With r2SCAN with HSE06 band edges, we obtain for V5Si3 in contact with AlGaAs2(001) (remark: this method failed its lab check) an electron Schottky barrier of 0.82 eV and a hole Schottky barrier of 0.92 eV.
With r2SCAN+rVV10 with HSE06 band edges, we obtain for cubic TiC(100)/tetragonal Ba3In2O6(001) (remark: this method failed a lab check: a barrier's change between two metals on one substrate) an electron Schottky barrier of -0.394 eV and a hole Schottky barrier of 2.51 eV.